## Rb2SiF6 (Fm-3m)
DFT (r2SCAN) results
centroid of the occupied Rb p-projected density of states: -6.42 eV
energy of the F p band bottom relative to the Rb p band top: 1.90 eV

## orthorhombic rubidium tetrafluoroberyllate (Fddd, No. 70)
DFT (r2SCAN) results
centroid of the occupied Rb p-projected density of states: -6.98 eV

## K2NiF4-type Rb₂MgF₄ (I4/mmm, No. 139)
DFT (r2SCAN) results
centroid of the occupied Rb p-projected density of states: -6.91 eV

## cubic F6 Hf1 Na1 Rb1 (F4̄3m, No. 216)
DFT (r2SCAN) results
centroid of the occupied Rb p-projected density of states: -6.45 eV

## cubic F6 Hf1 Li1 Rb1 (F4̄3m, No. 216)
DFT (r2SCAN) results
centroid of the occupied Rb p-projected density of states: -6.19 eV
energy of the F p band bottom relative to the Rb p band top: 2.81 eV